First-principles data

formula  space group  observed  method  result
La2AgZn  P4/mmm  -  DFT (r2SCAN)  energy above hull 2 meV/atom; cohesive energy 3.35 eV/atom; states at Fermi level 0.93 per eV per atom; unenhanced Sommerfeld coefficient 8.72 mJ/(mol K²); density 6.92 g/cm³
CaAg10Al2  Fmmm  -  DFT (r2SCAN)  energy above hull 21 meV/atom; cohesive energy 3.03 eV/atom; states at Fermi level 0.28 per eV per atom; unenhanced Sommerfeld coefficient 8.6 mJ/(mol K²); density 8.15 g/cm³
BiIrTe  P21/c  BiIrTe (mayingite, Pa-3): density = 12.77 g/cm³ (from X-ray cell)  r2SCAN+rVV10  energy above hull 18 meV/atom; cohesive energy 4.49 eV/atom; states at Fermi level 0.13 per eV per atom; unenhanced Sommerfeld coefficient 0.93 mJ/(mol K²); density 12.05 g/cm³; formation energy with spin-orbit coupling -0.234 eV/atom
Zr6RhZn  R-3  -  DFT (r2SCAN)  energy above hull 84 meV/atom; cohesive energy 5.36 eV/atom; states at Fermi level 1.09 per eV per atom; unenhanced Sommerfeld coefficient 20.56 mJ/(mol K²); density 7.25 g/cm³
MoPdPt4  C2/m  -  DFT (r2SCAN)  energy above hull 40 meV/atom; cohesive energy 5.61 eV/atom; states at Fermi level 1.04 per eV per atom; unenhanced Sommerfeld coefficient 14.64 mJ/(mol K²); density 17.98 g/cm³; formation energy with spin-orbit coupling -0.190 eV/atom
Ti5CuZn2  I4/mmm  -  DFT (r2SCAN)  energy above hull 72 meV/atom; cohesive energy 3.89 eV/atom; states at Fermi level 0.62 per eV per atom; unenhanced Sommerfeld coefficient 11.68 mJ/(mol K²); density 5.77 g/cm³
Co8RuS8  Fm-3m  -  DFT (r2SCAN)  energy above hull 17 meV/atom; cohesive energy 4.45 eV/atom; states at Fermi level 0.33 per eV per atom; unenhanced Sommerfeld coefficient 13.1 mJ/(mol K²); density 5.80 g/cm³
ScCo2Zn10  Cmcm  -  DFT (r2SCAN)  energy above hull 33 meV/atom; cohesive energy 2.31 eV/atom; states at Fermi level 0.52 per eV per atom; unenhanced Sommerfeld coefficient 16.0 mJ/(mol K²); density 7.40 g/cm³
LaPtGa5  P4/mmm  -  DFT (r2SCAN)  energy above hull 110 meV/atom; cohesive energy 4.00 eV/atom; states at Fermi level 0.39 per eV per atom; unenhanced Sommerfeld coefficient 6.37 mJ/(mol K²); density 8.18 g/cm³; formation energy with spin-orbit coupling -0.599 eV/atom
Cu3ZnCo4O12  Im-3  -  r2SCAN+U  energy above hull 168 meV/atom; states at Fermi level 0.33 per eV per atom; unenhanced Sommerfeld coefficient 15.4 mJ/(mol K²); density 6.50 g/cm³
Ba2Ni4Ga3Ge  P-4m2  -  DFT (r2SCAN)  energy above hull 156 meV/atom; cohesive energy 3.82 eV/atom; states at Fermi level 0.65 per eV per atom; unenhanced Sommerfeld coefficient 15.3 mJ/(mol K²); density 6.58 g/cm³
Ta5Fe  C2/m  -  DFT (r2SCAN)  energy above hull 55 meV/atom; cohesive energy 7.39 eV/atom; states at Fermi level 0.83 per eV per atom; unenhanced Sommerfeld coefficient 11.70 mJ/(mol K²); density 15.78 g/cm³; formation energy with spin-orbit coupling 0.011 eV/atom
ZrMnAl2  Cmcm  -  DFT (r2SCAN)  energy above hull 70 meV/atom; cohesive energy 4.44 eV/atom; states at Fermi level 0.28 per eV per atom; unenhanced Sommerfeld coefficient 2.64 mJ/(mol K²); density 4.89 g/cm³
EuCdPb  P63mc  -  DFT (r2SCAN)  energy above hull 0.0 meV/atom; cohesive energy 2.59 eV/atom; states at Fermi level 0.13 per eV per atom; unenhanced Sommerfeld coefficient 0.96 mJ/(mol K²); density 8.99 g/cm³; formation energy with spin-orbit coupling -0.579 eV/atom
Pr2MgGe2  P4/mbm  -  DFT (r2SCAN)  energy above hull 0.0 meV/atom; states at Fermi level 0.35 per eV per atom; unenhanced Sommerfeld coefficient 4.10 mJ/(mol K²); density 5.98 g/cm³
CaMgAu  Pnma  -  DFT (r2SCAN)  energy above hull 0.0 meV/atom; cohesive energy 3.09 eV/atom; states at Fermi level 0.47 per eV per atom; unenhanced Sommerfeld coefficient 3.30 mJ/(mol K²); density 6.15 g/cm³; formation energy with spin-orbit coupling -0.702 eV/atom